DFT results

1. Nb<sub>2</sub>Ni [I4/mcm]: r²SCAN Δ<sub>SC</sub> 0.97 meV, relative variation of the superconducting energy gap Δ 34 %, London penetration depth λ<sub>L</sub> 67 nm, SC coherence length (ξ) 34 nm, γ (with electron-phonon mass enhancement) 15 mJ/(K² mol of formula units), total DOS at the Fermi level (both spins) 1.17 per eV per atom
2. Y<sub>3</sub>Mg<sub>3</sub>Pt<sub>2</sub>Cu [P-62m]: PBEsol with spin–orbit coupling Δ<sub>SC</sub> 0.048 meV, London penetration depth λ<sub>L</sub> 70 nm, SC coherence length (ξ) 1100 nm, γ (with electron-phonon mass enhancement) 23 mJ/(K² mol of formula units), total DOS at the Fermi level (both spins) 0.76 per eV per atom, plasma frequency ω<sub>p</sub> 3.4 eV
3. WPt<sub>2</sub> [Immm]: r²SCAN Δ<sub>SC</sub> 0.20 meV, relative variation of the superconducting energy gap Δ 140 %, London penetration depth λ<sub>L</sub> 40 nm, SC coherence length (ξ) 420 nm, γ (with electron-phonon mass enhancement) 6.1 mJ/(K² mol of formula units), total DOS at the Fermi level (both spins) 0.57 per eV per atom
4. YHf<sub>2</sub>N<sub>3</sub> [P-3m1]: PBEsol with spin–orbit coupling Δ<sub>SC</sub> 0.42 meV, relative variation of the superconducting energy gap Δ 40 %, London penetration depth λ<sub>L</sub> 36 nm, SC coherence length (ξ) 300 nm, γ (with electron-phonon mass enhancement) 5.5 mJ/(K² mol of formula units), total DOS at the Fermi level (both spins) 0.25 per eV per atom